Within r2SCAN+rVV10, tetragonal FeGa<sub>3</sub>(111) deposited on hexagonal WSe<sub>2</sub>(0001) is found to have a W<sub>sep</sub> of 0.59 J/m2, a minimum interfacial distance of 2.62 Å and an interfacial dipole of 0.18 eV.
Within r2SCAN+rVV10, hexagonal close-packed Lu(0001) deposited on monoclinic BiSe<sub>2</sub>(100) (remark: this method failed a lab check: work of separation) is found to have a W<sub>sep</sub> of 3.46 J/m2.
monoclinic Al<sub>2</sub>O<sub>3</sub>(100) deposited on orthorhombic CsPbBr<sub>3</sub>(010) was studied in r2SCAN+rVV10, where its W<sub>sep</sub> equals 0.416 J/m2, its minimum interfacial distance equals 2.87 Å and its interfacial dipole equals -0.648 eV.
Within r2SCAN+rVV10, Ni(111) on top of Ta-terminated TaN(0001) (tungsten carbide structure) is found to have a W<sub>sep</sub> of 5.78 J/m2, a W<sub>adh</sub> (upper limit 2 × metal surface energy) of 4.94 J/m2, a Young contact angle θ<sub>Y</sub> of 0 ° and an equilibrium interfacial distance d<sub>0</sub> of 2.15 Å.
Within r2SCAN+rVV10, cubic ZrN(100) deposited on tetragonal CaO<sub>2</sub>(001) (remark: this method failed a lab check: work of separation) is found to have a W<sub>sep</sub> of 5.56 J/m2.
Within r2SCAN+rVV10, F-43m TaRuSb(100) on I-4 ZnGa2Te4(100) is found to have a W<sub>sep</sub> of 1.37 J/m2, a minimum interfacial distance of 2.58 Å and an interfacial dipole of -1.41 eV.
Within r2SCAN+rVV10, hexagonal InGaO<sub>3</sub>(11-20) deposited on tetragonal SrHCl(001) is found to have a W<sub>sep</sub> of 0.72 J/m2, a minimum interfacial distance of 2.52 Å and an interfacial dipole of -0.16 eV.
tetragonal MgSiAs<sub>2</sub>(101) deposited on tetragonal AgInS<sub>2</sub>(101), lattice match 2 was studied in r2SCAN+rVV10, where its W<sub>sep</sub> equals 1.23 J/m2, its minimum distance across the interface equals 2.12 Å and its interfacial dipole equals -1.40 eV.
TaN(10-11) [P-6m2] deposited on orthorhombic CuSbS<sub>2</sub>(001) was studied in r2SCAN+rVV10 (remark: this method failed a lab check: work of separation), where its W<sub>sep</sub> equals 3.39 J/m2.
Within r2SCAN+rVV10, Au(111) on top of In<sub>2</sub>O<sub>3</sub>(01−12) (corundum structure) (remark: this method failed a lab check: a work of adhesion's change between two substrates) is found to have a W<sub>sep</sub> of 1.27 J/m2, a W<sub>adh</sub> (upper limit 2 × metal surface energy) of 1.27 J/m2 and a Young contact angle θ<sub>Y</sub> of 88 °.
Within r2SCAN+rVV10, H-phase Ti<sub>2</sub>AlN(0001) deposited on cubic FeCo(110) is found to have a W<sub>sep</sub> of 5.22 J/m2, a minimum interfacial distance of 2.46 Å and a contact potential across the interface of -0.13 eV.
P63/mmc Nb4AlC3(0001) on R-3c LaAlO3(0001) was studied in r2SCAN+rVV10 (remark: this method failed a lab check: work of separation), where its W<sub>sep</sub> equals 1.91 J/m2.
hexagonal close-packed Os(10-10) deposited on cubic GaSb(110) was studied in r2SCAN+rVV10 (remark: this method failed a lab check: work of separation), where its W<sub>sep</sub> equals 2.47 J/m2.
cubic RuSi(100) deposited on tetragonal CaO<sub>2</sub>(001) was studied in r2SCAN+rVV10, where its W<sub>sep</sub> equals 3.47 J/m2, its minimum interfacial distance equals 1.65 Å and its interfacial dipole equals 0.503 eV.
monoclinic HfZrO<sub>4</sub>(001) [ferroelectric hafnia (100)] deposited on monoclinic Zn<sub>3</sub>Mo<sub>2</sub>O<sub>9</sub>(10-2) was studied in r2SCAN+rVV10, where its W<sub>sep</sub> equals 1.34 J/m2, its minimum interfacial distance equals 1.91 Å and its interfacial dipole equals -0.20 eV.
hexagonal SrIn<sub>2</sub>P<sub>2</sub>(0001) deposited on cubic ZrO<sub>2</sub>(111) was studied in r2SCAN+rVV10, where its W<sub>sep</sub> equals 0.669 J/m2, its minimum interfacial distance equals 2.16 Å and its interfacial dipole equals 0.256 eV.